Computed values

Sc2O3 in Ia-3, Zr migration by the interstitial mechanism, bixbyite, charge +2; r²SCAN; migration barrier (in all three dimensions) 1.64 eV
fluorite-type calcium difluoride, interstitial nickel (Ni_i) diffusion, q=+2, unpaired electrons: 2; r²SCAN (remark: this method missed its lab check); migration barrier (in all three dimensions) 2.10 eV
zircon-type ZrSiO4, interstitial nitrogen (N_i) diffusion, q=+3; HSE; migration barrier (in all three dimensions) 2.68 eV
diamond-cubic carbon, interstitial aluminum (Al_i) diffusion, q=+3; HSE; migration barrier (in all three dimensions) 1.96 eV
orthorhombic disilicon dinitride oxide, interstitial helium (He_i) diffusion, q=0; HSE; migration barrier (along [0 0 1]) 0.23 eV
Ga2O3, Br migration by the interstitial mechanism, β-phase, charge -1; RPA+ on HSE06's orbitals (remark: In r2SCAN a form with the displaced host atom further from the guest, or the host further rearranged, lies up to 0.2 eV below the lowest compact form; r2SCAN's value in the smaller cell, where this and the later corrections are taken, differs from the larger cell's by 0.21 eV; this method missed its lab check); migration barrier (along [0 1 0]) 0.74 eV
bixbyite yttrium sesquioxide, interstitial zinc (Zn_i) diffusion, q=0; HSE (remark: In r2SCAN a form with the displaced host atom further from the guest, or the host further rearranged, lies up to 0.4 eV below the lowest compact form; this method missed its lab check); migration barrier (in all three dimensions) 0.30 eV
hexagonal lanthanum sesquioxide, interstitial iron (Fe_i) diffusion, q=+1, unpaired electrons: 3; RPA+ on HSE06's orbitals (remark: this method missed its lab check); migration barrier (within the (0 0 1) plane) 1.01 eV